Calculated properties

## monoclinic Mg₁₅ZnSn₁₆As₁₆P₁₆ (C2, monoclinic)
HSEsol results
total magnetic moment: 0.00 μB/formula unit

## hexagonal NpNi₅ (P6/mmm, hexagonal)
r2SCAN meta-GGA results
total magnetic moment: 1.83 μB/formula unit

## C1b MnPtSn
LAK results
magnetic moment per formula unit: 3.71 μB

## tetragonal Cs₂NaAgBr₆ (I4/mmm, tetragonal)
HSEsol results
total spin moment per formula unit: 0.00 μB

## Rb2PbO2 (P-1)
r2SCAN+rVV10 results
net moment: 0.00 μB/formula unit

## CsCl-type YTl (Pm-3m)
r2SCAN meta-GGA results
total magnetic moment: 0.00 μB/formula unit

## orthorhombic PtFe (Pmma, orthorhombic)
HISS results
magnetic moment per formula unit: 3.64 μB

## tetragonal TiTaBi₂ (P4mm, tetragonal)
r2SCAN+D4 results
magnetic moment: 0.00 μB per formula unit

## monoclinic Pb₂ZrO₅ (P2₁/c, monoclinic)
r2SCAN+rVV10 results
net magnetic moment: 0.00 μB/formula unit

## TiCuIn2 (P4/mmm)
r2SCAN meta-GGA results
magnetic moment per formula unit: 0.00 μB

## Sr2MnO3Cl (P4/nmm)
r2SCAN meta-GGA results
total spin moment: 4.00 μB/formula unit

## monoclinic NbV₃Se₈ (C2/m, monoclinic)
optB88-vdW results
remark: another spin order may be lower
total magnetic moment: 3.99 μB/formula unit

## rhombohedral LiTi₂(PO₄)₃
r2SCAN+rVV10 results
net moment: 0.00 μB/formula unit

## rhombohedral UZrN₂ (R-3m, rhombohedral)
DFT (PBEsol) results
total magnetic moment: 0.00 μB/formula unit

## tetragonal Cu₂AlBSe₄ (I-4, tetragonal)
r2SCAN meta-GGA results
net moment: 0.00 μB/formula unit

## tetragonal AgYOS (P4/nmm, tetragonal)
r2SCAN+D4 results
net moment per formula unit: 0.00 μB